Computed values

Within MPB, on r2SCAN with the gap of HSE06, Al2CaO4 (P2_1) is found to have a shortest wavelength at which a waveguide's dispersion is anomalous of 657 nm.